First-principles data

monoclinic La2InN3 (C2/c) by r2SCAN shifted to the HSE06 gap → refractive index at 589 nm at 43° to the c axis 2.79, refractive index at 589 nm for light polarized at 47° to a 2.87, refractive index along the b axis at 589 nm 3.08
triclinic C8H12N2O5 (P-1) by r2SCAN+rVV10 shifted to the HSE06 gap → n (λ = 589 nm, E at 54° to b) 1.53, refractive index at 589 nm for light polarized at 27° to a 1.60, n (λ = 589 nm, E at 37° to b) 1.69
orthorhombic CsPbPO4 (Pnma) by r2SCAN shifted to the HSE06 gap + spin-orbit coupling → refractive index n along [100] at λ = 589 nm 1.86, refractive index along the b axis at 589 nm 1.85, refractive index along the c axis at 589 nm 1.84
rhombohedral NdCdPO (R-3m) by r2SCAN shifted to the HSE06 gap → n(E ⊥ c) at 589 nm 3.04, refractive index along the c axis at 589 nm 3.15
monoclinic Ag2In2GeSe6 (Cc) by r2SCAN+rVV10 shifted to the HSE06 gap → refractive index along the b axis at 589 nm 2.94, refractive index at 589 nm at 19° to the c axis 2.98, refractive index at 589 nm for light polarized at 39° to a 3.07
orthorhombic BaB2O4 (Imma) by r2SCAN shifted to the HSE06 gap → refractive index n along [100] at λ = 589 nm 1.72, refractive index along the b axis at 589 nm 1.73, refractive index along the c axis at 589 nm 1.74; vs observed: BaB2O4 (R3c): refractive index = 1.6705 (single crystal, at 589.3 nm, in the basal plane); BaB2O4 (β, R3c): refractive index = 1.6161 (single crystal, at 266 nm, along c)
La6IrCl11 (C2/m) by r2SCAN+rVV10 shifted to the HSE06 gap → refractive index along the c axis at 589 nm 1.52, refractive index along the b axis at 589 nm 2.27, refractive index along a* (λ = 589 nm) 2.39
CdZnAsI (R3m) by r2SCAN+rVV10 shifted to the HSE06 gap → n(E ⊥ c) at 589 nm 3.12, refractive index along the c axis at 589 nm 2.90
triclinic C8H23AgN2O5 (P-1) by r2SCAN+rVV10 shifted to the HSE06 gap → n (λ = 589 nm, E at 39° to b) 1.58, refractive index at 589 nm at 37° to the c axis 1.61, refractive index at 589 nm for light polarized at 39° to a 1.63
MgTi2O2(PO4)2 (P21/c) by r2SCAN shifted to the HSE06 gap → refractive index at 589 nm for light polarized at 42° to a 1.82, refractive index along the b axis at 589 nm 1.83, refractive index at 589 nm at 13° to the c axis 2.00
monoclinic Rb3Sr(PO4)2 (C2/m) by r2SCAN shifted to the HSE06 gap → refractive index at 589 nm for light polarized at 38° to a 0.00, refractive index along the b axis at 589 nm 1.58, refractive index at 589 nm at 32° to the c axis 1.63
monoclinic La3NSe3 (C2/m) by r2SCAN+rVV10 shifted to the HSE06 gap → refractive index at 589 nm normal to the ab plane 2.75, refractive index along the b axis at 589 nm 2.78, refractive index n along [100] at λ = 589 nm 2.85
monoclinic MnH2CPO6 (C2/m) by r2SCAN+U shifted to the HSE06 gap → refractive index at 589 nm for light polarized at 53° to a 1.57, refractive index at 589 nm at 31° to the c axis 1.63, refractive index along the b axis at 589 nm 1.70
monoclinic In2Te3 (Cc) by r2SCAN+rVV10 shifted to the HSE06 gap → refractive index at 589 nm for light polarized at 27° to a 3.49, refractive index along the b axis at 589 nm 3.54, refractive index at 589 nm at 57° to the c axis 3.73
triclinic C6H8B2O4 (P-1) by r2SCAN+rVV10 shifted to the HSE06 gap → n (λ = 589 nm, E at 51° to b) 1.54, refractive index at 589 nm for light polarized at 32° to a 1.89, refractive index at 589 nm at 31° to the c axis 1.98
monoclinic ScCrCl6 (C2) by r2SCAN+U+rVV10 shifted to the HSE06 gap → refractive index at 589 nm normal to the ab plane 1.91, refractive index n along [100] at λ = 589 nm 1.98, refractive index along the b axis at 589 nm 1.98
triclinic C5H6N2O5 (P-1) by r2SCAN+rVV10 shifted to the HSE06 gap → n (λ = 589 nm, E at 27° to b) 1.47, refractive index at 589 nm for light polarized at 31° to a 1.81, refractive index at 589 nm at 39° to the c axis 2.08
triclinic C18H15N5O (P-1) by r2SCAN+rVV10 shifted to the HSE06 gap → refractive index at 589 nm for light polarized at 19° to a 1.58, n(589 nm) nearly ⊥ ab 2.11, n (λ = 589 nm, E at 30° to b) 2.24
K2PdBr2Cl4 (I4/mmm) by r2SCAN+rVV10 shifted to the HSE06 gap → n(E ⊥ c) at 589 nm 2.41, refractive index along the c axis at 589 nm 2.84
trigonal RbKZn2AsP (P3m1) by r2SCAN+rVV10 shifted to the HSE06 gap → n(E ⊥ c) at 589 nm 3.43, refractive index along the c axis at 589 nm 2.34
tetragonal Rb3Ta2NCl10 (I4/mmm) by r2SCAN+rVV10 shifted to the HSE06 gap → n(E ⊥ c) at 589 nm 1.88, refractive index along the c axis at 589 nm 2.02
monoclinic K2Dy2NpSe6 (C2/m) by r2SCAN+rVV10 shifted to the HSE06 gap → refractive index at 589 nm normal to the ab plane 2.21, refractive index n along [100] at λ = 589 nm 2.49, refractive index along the b axis at 589 nm 2.49
Sr2CuAgAs2 (P-6m2) by r2SCAN shifted to the HSE06 gap → n(E ⊥ c) at 589 nm 4.02, refractive index along the c axis at 589 nm 3.54
La2NiRuO6 (P21/c) by r2SCAN+U shifted to the HSE06 gap → refractive index at 589 nm at 15° to the c axis 2.27, refractive index at 589 nm for light polarized at 20° to a 2.52, refractive index along the b axis at 589 nm 3.26